{"compound": "In3Ga2AlSb6", "space_group": "C222", "method": "PBEsol", "computed band gap [eV]": 0.00}
{"compound": "(100) AlGa3La surface", "space_group": "I4mm, No. 107", "system": "4.5 Å film", "method": "HSEsol", "remark": "doubtful: it includes the strain energy of another functional's geometry", "surface energy [J/m²]": 0.94}
{"compound": "MgSnAsP", "space_group": "Cc", "system": "(010) surface, ending in Mg over SnAsP", "method": "r²SCAN+rVV10", "surface energy [J/m²]": 0.85}
{"compound": "C38H34Br2P2Pd", "space_group": "P-1, No. 2", "method": "r²SCAN+rVV10", "volume [Å³ per atom]": 10.3}
{"compound": "N5Ta4", "space_group": "I4/m, No. 87", "system": "at 300 K", "method": "r²SCAN", "median free path (heat carriers) [nm]": 77, "median speed (heat carriers) [km/s]": 2.8, "median lifetime (heat carriers) [ps]": 27}
{"compound": "sulvanite-type copper tantalum selenide", "system": "electrons", "method": "r²SCAN with spin–orbit coupling", "Seebeck coefficient at 900 K (doping 1e+18 per cm³) [μV/K]": -741, "Seebeck coefficient at 900 K (doping 1e+19 per cm³) [μV/K]": -543, "Seebeck coefficient at 900 K (doping 1e+20 per cm³) [μV/K]": -345, "Seebeck coefficient at 900 K (doping 1e+21 per cm³) [μV/K]": -149}
{"compound": "GePtSe", "space_group": "Pca2_1, No. 29", "system": "nitrogen incorporated on the selenium sublattice, in the growth that favours it most", "method": "r²SCAN with HSE06 band edges", "formation energy with Fermi level at valence band top (charge 0) [eV]": 3.72, "formation energy with Fermi level at valence band top (charge -1) [eV]": 4.14}
{"compound": "In2Se2S", "space_group": "C2/m", "system": "Mg on In's site, site 4i at 0.34 0 -0.0", "method": "r²SCAN+rVV10 with HSE06 band edges", "remark": "further charges may be stable; The perfect crystal gains by a distortion that a defect or a carrier set off in another calculation, so it is probably unstable at 0 K, and these numbers are for the undistorted form", "transition level above valence band (0/-1) [eV]": 0.51, "transition level below conduction band (0/-1) [eV]": 1.48}
{"compound": "BrF4Pu2", "space_group": "R-3m, No. 166", "method": "r²SCAN", "energy of formation [eV per atom]": -3.63}
{"compound": "BrS2Sb2ScSe2", "space_group": "C2/m, No. 12", "system": "+1% uniaxial strain along [010]", "method": "r²SCAN+D3(BJ)", "volume [Å³ per atom]": 25.0}
{"compound": "AlCa2Ir2", "space_group": "C2/c, No. 15", "method": "r²SCAN", "volume [Å³ per atom]": 20.8}
{"compound": "CoGaRh2", "space_group": "P4/mmm, No. 123", "method": "r²SCAN", "elastic constant (C11) [GPa]": 354, "elastic constant (C12) [GPa]": 120, "elastic constant (C13) [GPa]": 176, "elastic constant (C33) [GPa]": 291, "elastic constant (C44) [GPa]": 119, "elastic constant (C66) [GPa]": 49.0}